Simulation summary

Within PET-OMAD-S+D3(BJ) (machine-learned potential), TiSiO4 (titanium orthosilicate) (Imm2, #44) is found to have a unit cell volume of 493.8 Å³ and a number of formula units Z of 4. Within HSE06, Zn3Ga2Se6 (R3, #146) is found to have a volume of the unit cell (hexagonal axes, 33 atoms) of 803.6 Å³ and a volume per atom of 24.35 Å³. Sr (strontium) (Im-3m, #229) was studied in PET-OMat-S (machine-learned potential), where its conventional cell volume equals 107.6 Å³, its number of atoms in the cell equals 2 and its volume per atom equals 53.78 Å³. Within PBEsol, MgCdPt2In2 (P-4m2, #115) is found to have a volume of the unit cell of 126.3 Å³ and a number of formula units Z of 1.